Simulation summary

| formula | symmetry | functional | remark | result |
|---|---|---|---|---|
| V₆NiSb | Pm3̄ | r²SCAN | - | unit cell volume (8 atoms) 110.3 Å³ |
| Pb₅S₂Se₃ | R3m | rev-vdW-DF2 | doubtful: it relaxed to a cell whose proportions differ from the given one's by over 8% | unit-cell volume (hexagonal axes, 30 atoms) 1112 Å³ |